Within r²SCAN+rVV10, Ta2NbTe6 (space group C2/m) is found to have a distance to the convex hull of 0.0 meV atom⁻¹, an E_coh of 4.75 eV/atom, a DOS at EF of 0.36 per eV per atom, a bare Sommerfeld coefficient of 7.56 mJ/(mol K²), a density of 8.42 g cm⁻³ and a heat of formation with spin-orbit effects included of -0.473 eV/atom. Within r²SCAN+rVV10, BaYAgSe3 (space group Cmcm) is found to have a S_vib(50 K) of 39.0 J/(mol K), a S_vib(100 K) of 103.8 J/(mol K), a S_vib(200 K) of 194.4 J/(mol K), a S_vib(298 K) of 250.8 J/(mol K), a S_vib(600 K) of 354.0 J/(mol K) and a S_vib(1000 K) of 430.2 J/(mol K). CaZn3Al (space group I4mm) was studied in r²SCAN, where its distance to the convex hull equals 56 meV atom⁻¹, its E_coh equals 2.27 eV/atom, its DOS at EF equals 0.39 per eV per atom, its bare Sommerfeld coefficient equals 4.60 mJ/(mol K²) and its density equals 4.59 g cm⁻³. Zr3TiPd2 (space group Cmmm) was studied in r²SCAN, where its distance to the convex hull equals 87 meV atom⁻¹, its E_coh equals 5.39 eV/atom, its DOS at EF equals 0.80 per eV per atom, its bare Sommerfeld coefficient equals 11.28 mJ/(mol K²) and its density equals 7.70 g cm⁻³.